Simulation summary

Within r²SCAN, Ba₅Ru₂O₉Cl₂ (No. 194) is found to have an energy above the ground-state hull of 0.0 meV atom⁻¹, a cohesive energy of 5.24 eV atom⁻¹ and a crystallographic density Dx of 4.96 g/cm^3.

Cs₄K₂BiP (No. 187) was studied in r2SCAN+rVV10, where its energy above the ground-state hull equals 25 meV atom⁻¹, its cohesive energy equals 1.81 eV atom⁻¹, its crystallographic density Dx equals 3.82 g/cm^3 and its formation energy with SOC equals -0.428 eV atom⁻¹.

Within r²SCAN, Eu₄B₄O₁₁F₂ (No. 15) is found to have an energy above the ground-state hull of 22 meV atom⁻¹, a cohesive energy of 6.26 eV atom⁻¹ and a crystallographic density Dx of 6.52 g/cm^3.

Within r2SCAN+rVV10, BaSe3 (P-421m) is found to have an energy above the ground-state hull of 0.0 meV atom⁻¹, a cohesive energy of 3.85 eV atom⁻¹ and a crystallographic density Dx of 5.51 g/cm^3. Measurements on BaSe3 (P-421m) find a density of 5.52 g/cm³ (BaS3 type, X-ray powder diffraction).

Within r²SCAN, Na₂(UO₂)₃(P₂O₇)₂ (No. 2) is found to have an energy above the ground-state hull of 0.0 meV atom⁻¹, a cohesive energy of 5.85 eV atom⁻¹, a crystallographic density Dx of 4.72 g/cm^3 and a formation energy with SOC of -2.797 eV atom⁻¹.

MgCrVO₄ (No. 74) was studied in r2SCAN+U, where its energy above the ground-state hull equals 5 meV atom⁻¹ and its crystallographic density Dx equals 4.31 g/cm^3.

PuIBrCl (No. 44) was studied in r2SCAN+rVV10, where its energy above the ground-state hull equals 64 meV atom⁻¹, its cohesive energy equals 3.88 eV atom⁻¹, its crystallographic density Dx equals 5.50 g/cm^3 and its formation energy with SOC equals -1.862 eV atom⁻¹.

C6H18F4GeP2 (P21/c) was studied in r2SCAN+rVV10, where its energy above the ground-state hull equals 0.0 meV atom⁻¹, its cohesive energy equals 3.95 eV atom⁻¹ and its crystallographic density Dx equals 1.76 g/cm^3.